First-principles data

formula & symmetry & method & result \\
\hline
SrCo2Zn3 intermetallic & P6/mmm & r²SCAN & E_hull 166 meV atom⁻¹; cohesion energy 2.61 eV per atom; density of states at the Fermi level 0.33 per eV per atom; Sommerfeld constant without mass enhancement 4.68 mJ/(mol K²); mass density 6.49 g/cc \\
ruthenium silver phosphide (Ru2AgP3) & Pm & PET-MAD, harmonic, on a structure that the potential relaxed and DFT didn't & upper-to-lower edge frequency ratio of the lowest phonon band gap (machine-learning potential, 1 if no gap) 1; MLIP zero-point energy E_ZPE 44.4 meV atom⁻¹; harmonic lattice entropy at 298 K from ML force field phonons 156.6 J/(mol K) \\